FrCo3O6 [C2/m] by r2SCAN+U => hull distance 0.0 meV atom⁻¹, mass per unit volume 5.56 g/cm3, formation energy with SOC -1.219 eV per atom
tetragonal Cd2TeS [No. 115] by r2SCAN+rVV10 => theoretical E_gap 0.9 eV
cubic Sr4As2Te [No. 227] by r2SCAN+rVV10 => magnitude of the As quadrupole coupling constant 30.9 MHz, highest ν_NQR(As) 15.5 MHz, main component Vzz of the EFG tensor at Te 0.00 ×10²¹ V/m²
tetragonal ZnRh5 [No. 123], (001) plane strained biaxially by +2.4% by SevenNet-0 (machine-learned potential) => lowest optical phonon frequency at Γ (imaginary shown as negative) 66.97 1/cm